Q: What does r2SCAN give for AuPtPd2Mg4 in R-3m?
A: The optical absorption per unit volume of a small spherical particle in water between 400 and 700 nm is 26 μm²/μm³ and the optical absorption per unit volume of a small spherical particle in water between 700 and 1350 nm is 1.8 μm²/μm³.

Q: What does r2SCAN with HSE06 band edges give for Re on Mo's site in Mg2Mo3O8 in P63mc (remark: further charges may be stable)?
A: The no-phonon line energy for hole trapping by the defect in charge state 0 is 1.01 eV, the relaxation energy for hole capture in charge state 0 is 0.37 eV, the mean phonon energy Eph for capture of a hole by the 0 charge state is 65 meV, the lower-bound estimate of the Huang–Rhys parameter S for hole trapping in charge state 0 is 5.8, the classical hole capture barrier (q = 0) is 0.27 eV and the vertical emission energy for radiative hole capture by the 0 state is 0.64 eV.

Task: estimate the r2SCAN+rVV10 result for amorphous As7Se93 (remark: a learned potential made the glass).
Answer: mass per unit volume 4.19 g cm⁻³

Task: estimate the r2SCAN+U result for PuOCl in P4/nmm.
Answer: magnetization 1.05 T

Q: What does HSE06+D3 give for HfSnS3 in Pnma?
A: The total (electronic + ionic) dielectric constant is 20.7.

Q: What does r2SCAN give for Ga4Cu2Sr3 in C2/m?
A: The partial DOS of Sr 4d states at EF per eV and Sr atom is 0.45, the partial DOS of Cu 3d states at EF per eV and Cu atom is 0.11, the partial DOS of Ga 4s states at EF per eV and Ga atom is 0.033 and the partial DOS of Ga 4p states at EF per eV and Ga atom is 0.55.

Task: estimate the r2SCAN result for orthorhombic BaGe2 (at 600 K).
Answer: κph ∥ a 0.50 W/m·K, lattice contribution to the b-axis thermal conductivity 0.62 W/m·K and lattice thermal conductivity along the c axis 0.57 W/m·K

Q: What does r2SCAN with spin–orbit coupling give for p-type transport in CdLi2GeO4 in Pmn21?
A: The largest ratio of power factor to scattering time at 300 K is 26 ×10¹⁰ W/(m K² s), the largest ratio of power factor to scattering time at 600 K is 34 ×10¹⁰ W/(m K² s) and the largest ratio of power factor to scattering time at 900 K is 33 ×10¹⁰ W/(m K² s).

Q: What does r2SCAN+rVV10 give for Ir2Pd2S5 in P-1?
A: The magnetic moment per atom is 0.00 μB/atom.

Task: estimate the HSE06 result for a H interstitial defect in ScLu3O6 in R-3.
Answer: charge-state transition level (+/-) referenced to the VBM 3.68 eV and charge-state transition level (+/-) under the CBM 2.27 eV

Task: estimate the GW (G0W0@HSE06) result for K3Ta2AsO9 in P-3m1.
Answer: calculated smallest valence-to-conduction band gap at the same k-point 4.977 eV

Q: What does r2SCAN give for MnCuS2 in Cm?
A: The average volume of copper atoms by Bader partitioning is 13.0 Å3, the average volume of manganese atoms by Bader partitioning is 11.4 Å3 and the average volume of sulfur atoms by Bader partitioning is 25.7 Å3.